formula & symmetry & system & theory & remark & result \\
\hline
monoclinic Ag$_{2}$GeF$_{6}$ & P2$_{1}$/c, #14 & holes in the valence band & r2SCAN+SOC & The holes are so heavy that they may hop rather than move in bands, which the calculation assumes & Seebeck coefficient S at T = 300 K and doping concentration 1e+18 cm⁻³ 820 μV/K; Seebeck coefficient S at T = 300 K and doping concentration 1e+19 cm⁻³ 621 μV/K; Seebeck coefficient S at T = 300 K and doping concentration 1e+20 cm⁻³ 423 μV/K; Seebeck coefficient S at T = 300 K and doping concentration 1e+21 cm⁻³ 226 μV/K \\
tetragonal In$_{2}$GeTe & I-42d, #122 & n-type carriers & HSE06+SOC & - & Seebeck coefficient S at T = 300 K and doping concentration 1e+18 cm⁻³ -99 μV/K; Seebeck coefficient S at T = 300 K and doping concentration 1e+19 cm⁻³ -34 μV/K \\
rhombohedral Rb$_{5}$InPb$_{8}$ & R-3m, #166 & holes in the valence band & r2SCAN+SOC & The undoped crystal's own electrons and holes change the coefficient by 10 μV/K or more up to 10¹⁹ per cm³ at 600 K and up to 10²⁰ at 900 K, and the second set's often at heavier doping and lower temperature too. Those values hang on the gap, and on giving electrons and holes the same relaxation time. r2SCAN usually makes a gap too narrow. HSE06 gives these bands a gap of 0.50 eV & Seebeck coefficient S at T = 300 K and doping concentration 1e+18 cm⁻³ 557 μV/K; Seebeck coefficient S at T = 300 K and doping concentration 1e+19 cm⁻³ 361 μV/K; Seebeck coefficient S at T = 300 K and doping concentration 1e+20 cm⁻³ 176 μV/K; Seebeck coefficient S at T = 300 K and doping concentration 1e+21 cm⁻³ 35 μV/K \\
rhombohedral Te$_{4}$O$_{9}$ & R-3, #148 & holes in the valence band & r2SCAN+SOC & - & Seebeck coefficient S at T = 300 K and doping concentration 1e+18 cm⁻³ 713 μV/K; Seebeck coefficient S at T = 300 K and doping concentration 1e+19 cm⁻³ 515 μV/K; Seebeck coefficient S at T = 300 K and doping concentration 1e+20 cm⁻³ 318 μV/K; Seebeck coefficient S at T = 300 K and doping concentration 1e+21 cm⁻³ 134 μV/K \\
DyBi2O4Cl & P4/mmm & holes & r2SCAN+SOC & - & Seebeck coefficient S at T = 300 K and doping concentration 1e+18 cm⁻³ 581 μV/K; Seebeck coefficient S at T = 300 K and doping concentration 1e+19 cm⁻³ 384 μV/K; Seebeck coefficient S at T = 300 K and doping concentration 1e+20 cm⁻³ 196 μV/K; Seebeck coefficient S at T = 300 K and doping concentration 1e+21 cm⁻³ 80 μV/K \\
η-Ta$_{2}$N$_{3}$ & - & n-type carriers & r2SCAN+SOC & The undoped crystal's own electrons and holes change the coefficient by 10 μV/K or more up to 10²¹ per cm³ at 300 K, up to 10²¹ at 600 K and up to 10²¹ at 900 K, and the second set's often at heavier doping and lower temperature too. Those values, of which some even have their sign reversed, hang on the overlap, and on giving electrons and holes the same relaxation time. r2SCAN can close a real gap. HSE06 gives these bands no gap & Seebeck coefficient S at T = 300 K and doping concentration 1e+18 cm⁻³ 5 μV/K; Seebeck coefficient S at T = 300 K and doping concentration 1e+19 cm⁻³ 5 μV/K; Seebeck coefficient S at T = 300 K and doping concentration 1e+20 cm⁻³ 5 μV/K; Seebeck coefficient S at T = 300 K and doping concentration 1e+21 cm⁻³ 6 μV/K \\
Ti4SnO10 & P-1 & holes & HSE06+SOC & - & Seebeck coefficient S at T = 300 K and doping concentration 1e+18 cm⁻³ 571 μV/K; Seebeck coefficient S at T = 300 K and doping concentration 1e+19 cm⁻³ 374 μV/K; Seebeck coefficient S at T = 300 K and doping concentration 1e+20 cm⁻³ 184 μV/K; Seebeck coefficient S at T = 300 K and doping concentration 1e+21 cm⁻³ 58 μV/K \\
rhombohedral Li$_{6}$UO$_{6}$ & R-3m, #166 & n-type carriers & HSE06+SOC & The electrons are so heavy that they may hop rather than move in bands, which the calculation assumes & Seebeck coefficient S at T = 300 K and doping concentration 1e+18 cm⁻³ -805 μV/K; Seebeck coefficient S at T = 300 K and doping concentration 1e+19 cm⁻³ -606 μV/K; Seebeck coefficient S at T = 300 K and doping concentration 1e+20 cm⁻³ -408 μV/K; Seebeck coefficient S at T = 300 K and doping concentration 1e+21 cm⁻³ -204 μV/K \\
KTiPSe5 & C2/m & holes & HSE06+SOC & - & Seebeck coefficient S at T = 300 K and doping concentration 1e+18 cm⁻³ 624 μV/K; Seebeck coefficient S at T = 300 K and doping concentration 1e+19 cm⁻³ 426 μV/K; Seebeck coefficient S at T = 300 K and doping concentration 1e+20 cm⁻³ 235 μV/K; Seebeck coefficient S at T = 300 K and doping concentration 1e+21 cm⁻³ 75 μV/K \\
MgSc2O4 & Fd-3m & holes & r2SCAN+SOC & - & Seebeck coefficient S at T = 300 K and doping concentration 1e+18 cm⁻³ 739 μV/K; Seebeck coefficient S at T = 300 K and doping concentration 1e+19 cm⁻³ 541 μV/K; Seebeck coefficient S at T = 300 K and doping concentration 1e+20 cm⁻³ 346 μV/K; Seebeck coefficient S at T = 300 K and doping concentration 1e+21 cm⁻³ 169 μV/K \\
rhombohedral BaMg(SeO$_{4}$)$_{2}$ & R-3, #148 & n-type carriers & r2SCAN+SOC & - & Seebeck coefficient S at T = 300 K and doping concentration 1e+18 cm⁻³ -418 μV/K; Seebeck coefficient S at T = 300 K and doping concentration 1e+19 cm⁻³ -226 μV/K; Seebeck coefficient S at T = 300 K and doping concentration 1e+20 cm⁻³ -76 μV/K \\
hexagonal ordered W$_{0.75}$Mo$_{0.25}$Se$_{2}$ & P-6m2, #187 & holes in the valence band & HSE06+SOC & - & Seebeck coefficient S at T = 300 K and doping concentration 1e+18 cm⁻³ 520 μV/K; Seebeck coefficient S at T = 300 K and doping concentration 1e+19 cm⁻³ 327 μV/K; Seebeck coefficient S at T = 300 K and doping concentration 1e+20 cm⁻³ 156 μV/K; Seebeck coefficient S at T = 300 K and doping concentration 1e+21 cm⁻³ 29 μV/K \\